Simulation summary

gadolinium titanium carbide (Gd$_3$TiC) (Pm-3m) by PBE → unit cell volume 125.5 Å³, number of atoms in the cell 5, volume per atom 25.10 Å³
TaNbAsN (Pc) by PBEsol → conventional cell volume 127.8 Å³, number of formula units Z 2
SnGeSi4O12 (C2) by PBEsol → unit cell volume (Z = 2) 489.4 Å³
beta-Cr2N (P-31m) by PBEsol → unit cell volume 84.06 Å³, number of formula units Z 3
ScCuAuZn (P4/nmm) by r2SCAN → conventional cell volume (Z = 2) 129.4 Å³
silver scandium selenide (AgScSe$_2$) (R-3m) by r2SCAN → volume of the conventional unit cell (hexagonal axes) 264.2 Å³, number of atoms in the cell 12
CuAu-I ordered InGaAs2 (P-4m2) by PBEsol+D3 → volume of the unit cell 100.1 Å³, number of formula units Z 1
Eu$_6$FeNiTl intermetallic (Immm) by PBE+U → unit cell volume (Z = 4) 1187 Å³, volume per atom 32.98 Å³
Y2Co3RhB4C2 (C222) by r2SCAN → cell volume V 264.3 Å³, number of formula units Z 2
LiBeB$_2$N$_3$ (Cm) by PBE → unit cell volume 138.5 Å³, number of formula units Z 2
BeICl (Ima2) by r²SCAN+rVV10 → volume of the conventional unit cell (12 atoms) 352.0 Å³
ZnZrWO6 (Pbcn) by r²SCANh → cell volume V 412.9 Å³, number of formula units Z 4, volume per atom 11.47 Å³
lithium rhodium hydride (LiRhH) (P4/mmm) by r2SCAN → volume of the unit cell (Z = 1) 27.63 Å³
YAl3N4 (R-3m) by PBE → unit cell volume (hexagonal axes, 48 atoms) 479.1 Å³
TlInCl4Br2 (P1) by rVV10 → unit cell volume 235.6 Å³, number of formula units Z 1
CrRh$_4$NiAl$_2$ intermetallic (P4/mmm) by BEEF-vdW → cell volume V (Z = 1) 108.6 Å³, volume per atom 13.57 Å³
HgTe (mercuric telluride) (F-43m) by PBE → unit-cell volume (Z = 4) 296.2 Å³, volume per atom 37.03 Å³
ScO (scandium monoxide) (P6$_3$/mmc) by HSE06 → cell volume V (4 atoms) 43.88 Å³, volume per atom 10.97 Å³
TiHfCN (Pm) by MACE-MPA-0 (machine-learned potential) → cell volume 176.9 Å³, number of formula units Z 4
hafnium aluminum carbide (Hf$_3$Al$_3$C$_5$) (P6$_3$/mmc) by PET-MAD-S 1.6 (machine-learned potential) → unit cell volume 261.5 Å³, number of formula units Z 2, volume per atom 11.89 Å³
BiClF$_2$ (P4/mmm) by PBEsol → volume of the conventional unit cell (4 atoms) 109.3 Å³, volume per atom 27.33 Å³
SnSe$_2$ (tin(IV) selenide) (Fd-3m) by PBEsol → unit-cell volume 1269 Å³, number of atoms in the cell 48
AgSn2As2 (R-3m) by PBEsol → unit cell volume (hexagonal axes, Z = 3) 341.8 Å³, volume per atom 22.79 Å³
cesium silver titanium selenide (Cs$_5$AgTi$_6$Se$_{27}$) (P31c) by r²SCAN+rVV10 → cell volume 2229 Å³, number of formula units Z 2
Sc2Ga2SiO8 (C2/m) by PBEsol → cell volume V (26 atoms) 300.5 Å³
Ag2CoSn (Pmm2) by PW91 → volume of the conventional unit cell 141.5 Å³, number of formula units Z 2
inverse Heusler Mn2FeAl (F-43m) by MACE-MPA-0 (machine-learned potential) → volume of the unit cell 190.6 Å³, number of formula units Z 4
TiIrCuZn intermetallic (I-4m2) by r2SCAN → volume of the unit cell (Z = 2) 109.3 Å³
Ti2Co5BeB2 (P4/mbm) by r2SCAN → volume of the conventional unit cell 197.4 Å³, number of atoms in the cell 20
Nb$_3$Fe$_5$Co$_3$Al intermetallic (P3m1) by r2SCAN → unit cell volume 157.1 Å³, number of atoms in the cell 12
rubidium potassium sulfide (Rb$_3$KS$_2$) (P-4m2) by SCAN+rVV10 → unit cell volume 221.7 Å³, number of formula units Z 1
magnesium zinc nitride (Mg$_8$ZnN$_6$) (P6$_3$/mcm) by r2SCAN → cell volume 372.0 Å³, number of formula units Z 2, volume per atom 12.40 Å³